Crystal	Space group	Theory	Result	experimental value
cubic AlCuCoTa	F-43m	r2SCAN meta-GGA	lowest ω_opt(Γ) (< 0 if imaginary) 149.3 cm⁻¹; αV/3 (300 K) 8.840 ppm/K; Grüneisen constant γ at room temperature 1.876; Cp (300 K) 93.40 J/(mol K); entropy at 298.15 K 123.92 J/(mol K)	-
Ba2OTe	P4/nmm	PET-OMAD-S (machine-learned potential)	lowest ω_opt(Γ) (< 0 if imaginary) 36.03 cm⁻¹; αV/3 (300 K) 16.31 ppm/K; CTE perpendicular to c at room temperature 18.41 ppm/K; c-axis coefficient of thermal expansion (CTE) at room temperature 12.12 ppm/K; Grüneisen constant γ at room temperature 1.450; Cp (300 K) 97.08 J/(mol K)	-
cubic RuMoWTa	F-43m	PET-OMAD-S (machine-learned potential)	lowest ω_opt(Γ) (< 0 if imaginary) 132.3 cm⁻¹; αV/3 (300 K) 6.612 ppm/K; Grüneisen constant γ at room temperature 2.083; Cp (300 K) 96.00 J/(mol K); entropy at 298.15 K 136.80 J/(mol K)	-
monoclinic AlGa2SbAs2	Cm	r2SCAN meta-GGA	lowest ω_opt(Γ) (< 0 if imaginary) 69.94 cm⁻¹; αV/3 (300 K) 5.432 ppm/K; Grüneisen constant γ at room temperature 0.701; Cp (300 K) 138.54 J/(mol K); entropy at 298.15 K 195.30 J/(mol K)	-
tetragonal AlIr2Mo	P4/mmm	PET-OMAD-S (machine-learned potential)	lowest ω_opt(Γ) (< 0 if imaginary) 110.1 cm⁻¹; αV/3 (300 K) 7.696 ppm/K; Grüneisen constant γ at room temperature 2.275; Cp (300 K) 93.20 J/(mol K); entropy at 298.15 K 121.40 J/(mol K)	-
tetragonal AlLaSi	I41md	DFT (PBEsol)	lowest ω_opt(Γ) (< 0 if imaginary) 111.8 cm⁻¹; αV/3 (300 K) 9.173 ppm/K; CTE perpendicular to c at room temperature 10.42 ppm/K; c-axis coefficient of thermal expansion (CTE) at room temperature 6.673 ppm/K; Grüneisen constant γ at room temperature 1.386; Cp (300 K) 68.13 J/(mol K)	-
alpha-quartz silicon(IV) oxide (SiO2)	P3221	DFT (PBEsol)	lowest ω_opt(Γ) (< 0 if imaginary) 121.5 cm⁻¹; αV/3 (300 K) 14.08 ppm/K; CTE perpendicular to c at room temperature 15.45 ppm/K; c-axis coefficient of thermal expansion (CTE) at room temperature 11.35 ppm/K; Grüneisen constant γ at room temperature 0.669; Cp (300 K) 45.60 J/(mol K)	linear thermal expansion coefficient 14 10⁻⁶/K (quartz, 293 to 473 K), linear thermal expansion coefficient 14 10⁻⁶/K (quartz, in the basal plane, 273 to 373 K), linear thermal expansion coefficient 14 10⁻⁶/K (low quartz, along c, 273 to 833 K), Grüneisen parameter 0.653 (quartz, from expansion, bulk sound velocity and Cp at atmospheric pressure), heat capacity 45.3 J/(mol K) (quartz, single crystal, 293 K)
cubic PtMoHf2	Fm-3m	DFT (PBEsol)	lowest ω_opt(Γ) (< 0 if imaginary) 134.8 cm⁻¹; αV/3 (300 K) 7.019 ppm/K; Grüneisen constant γ at room temperature 1.786; Cp (300 K) 97.92 J/(mol K); entropy at 298.15 K 147.08 J/(mol K)	-
TiAl5	C2/m	r2SCAN meta-GGA	lowest ω_opt(Γ) (< 0 if imaginary) 171.2 cm⁻¹; αV/3 (300 K) 13.05 ppm/K; Grüneisen constant γ at room temperature 1.698; Cp (300 K) 139.44 J/(mol K); entropy at 298.15 K 152.22 J/(mol K)	-
orthorhombic Rh3Ru	Pmmm	r2SCAN meta-GGA	lowest ω_opt(Γ) (< 0 if imaginary) 148.2 cm⁻¹; αV/3 (300 K) 7.913 ppm/K; Grüneisen constant γ at room temperature 2.397; Cp (300 K) 98.72 J/(mol K); entropy at 298.15 K 124.80 J/(mol K)	-
trigonal GaAl2N3	P-3m1	PET-OMAD-S (machine-learned potential)	lowest ω_opt(Γ) (< 0 if imaginary) 166.3 cm⁻¹; αV/3 (300 K) 7.119 ppm/K; CTE perpendicular to c at room temperature 8.269 ppm/K; c-axis coefficient of thermal expansion (CTE) at room temperature 4.819 ppm/K; Grüneisen constant γ at room temperature 1.675; Cp (300 K) 106.92 J/(mol K)	-
tetragonal CuRh	P4/nmm	PET-OMAD-S (machine-learned potential)	lowest ω_opt(Γ) (< 0 if imaginary) 130.3 cm⁻¹; αV/3 (300 K) 9.294 ppm/K; Grüneisen constant γ at room temperature 1.894; Cp (300 K) 47.64 J/(mol K); entropy at 298.15 K 61.84 J/(mol K)	-